Simulation summary

r²SCAN+rVV10 predicts that C15 Ni$_{2}$Sc has a unit cell volume (Z = 8) of 317.9 Å³.
rev-vdW-DF2 predicts that Al$_{2}$CaTe$_{4}$ (space group No. 97) has a unit cell volume (14 atoms) of 444.8 Å³.
r²SCAN+D3(BJ) gives HfSn4S8Se2 (space group C2/m) a unit cell volume (30 atoms) of 710.0 Å³.
DFT-r2SCAN predicts that ZnPdZrHf (space group No. 99) has a unit cell volume of 73.04 Å³ and a number of atoms in the cell of 4.
DFT-r2SCAN predicts that hexagonal Rb<sub>2</sub>LiSb (space group P6<sub>3</sub>/mmc) has a unit cell volume (Z = 2) of 305.9 Å³.
PET-OMat-S+D3(BJ) (machine-learned potential) gives aluminium oxide (space group No. 160) a unit cell volume (hexagonal axes, Z = 3) of 137.0 Å³.
DFT-r2SCAN predicts that fct PtCo has a unit cell volume of 26.67 Å³, a number of formula units Z of 1 and a volume per atom of 13.34 Å³.
DFT-r2SCAN gives V$_{2}$Si (space group No. 62) a unit cell volume of 154.8 Å³ and a number of formula units Z of 4.
r²SCAN-L gives zinc cyanamide (space group No. 194) a unit cell volume (8 atoms) of 85.73 Å³.
DFT-r2SCAN gives In$_{2}$AuAgPd$_{2}$Zr$_{2}$ (space group No. 115) a unit cell volume (Z = 1) of 148.4 Å³.
DFT-r2SCAN predicts that Gd$_{4}$N$_{2}$Se$_{3}$ (space group No. 12) has a unit cell volume of 425.0 Å³ and a number of atoms in the cell of 18.
DFT-r2SCAN gives BeNi$_{3}$Ca$_{2}$ (space group No. 166) a unit cell volume (hexagonal axes, Z = 3) of 267.5 Å³.
MACE-MPA-0 (machine-learned potential) predicts that copper chromium disulfide (space group No. 160) has a unit cell volume (hexagonal axes, Z = 3) of 222.4 Å³ and a volume per atom of 18.53 Å³.
DFT-PBEsol gives Sn$_{2}$Ta (space group No. 70) a unit cell volume (Z = 16) of 1049 Å³ and a volume per atom of 21.85 Å³.
DFT-PBEsol predicts that Ga$_{2}$MgSeSTe$_{2}$ (space group No. 1) has a unit cell volume (7 atoms) of 191.5 Å³.
DFT-r2SCAN gives Pu$_{3}$AsO$_{3}$ (space group No. 148) a unit cell volume (hexagonal axes) of 831.2 Å³ and a number of formula units Z of 6.
DFT-PBEsol gives HgCdTe$_{2}$ (space group No. 156) a unit cell volume of 137.8 Å³, a number of formula units Z of 1 and a volume per atom of 34.45 Å³.
DFT-PBEsol predicts that K$_{3}$SeO$_{4}$F (space group No. 140) has a unit cell volume (Z = 4) of 601.5 Å³.
r²SCAN+U predicts that donpeacorite (MnMgSi$_{2}$O$_{6}$) has a unit cell volume (80 atoms) of 864.0 Å³.
PBE+U predicts that ZnNiCoF$_{6}$ (space group No. 102) has a unit cell volume of 214.6 Å³ and a number of atoms in the cell of 18.
DFT-PBE predicts that Mo$_{3}$Nb (space group No. 123) has a unit cell volume (4 atoms) of 65.21 Å³ and a volume per atom of 16.30 Å³.
r²SCAN+rVV10 gives GeSi$_{2}$Te$_{6}$ (space group No. 15) a unit cell volume of 1190 Å³ and a number of atoms in the cell of 36.
r²SCAN+rVV10 gives C14H12O2Se (space group C2/c) a unit cell volume (Z = 4) of 1123 Å³.
DFT-r2SCAN gives SnNaP (space group No. 186) a unit cell volume of 153.4 Å³ and a number of atoms in the cell of 6.
DFT-r2SCAN predicts that ScCaBO$_{4}$ (space group No. 11) has a unit cell volume (Z = 2) of 145.2 Å³.
LAK gives La$_{10}$OSe$_{14}$ (space group No. 142) a unit cell volume (Z = 8) of 5666 Å³.
r²SCANh gives InTi8Si15O47F (space group P1) a unit cell volume of 843.8 Å³ and a number of atoms in the cell of 72.
DFT-PBEsol predicts that Hg$_{2}$Cd$_{2}$SeTe$_{3}$ (space group No. 25) has a unit cell volume (8 atoms) of 261.8 Å³ and a volume per atom of 32.72 Å³.
r²SCAN+D3(BJ) gives TiBr$_{2}$Cl (space group No. 40) a unit cell volume of 428.7 Å³ and a number of atoms in the cell of 16.
r²SCAN+rVV10 predicts that Al$_{2}$ZnSiP$_{4}$ (space group No. 17) has a unit cell volume of 313.6 Å³ and a number of atoms in the cell of 16.
DFT-HSE06 gives Pb$_{2}$Ru (space group No. 123) a unit cell volume of 70.87 Å³ and a number of formula units Z of 1.
DFT-HSE06 gives CuRh$_{5}$ (space group No. 123) a unit cell volume of 79.83 Å³ and a number of formula units Z of 1.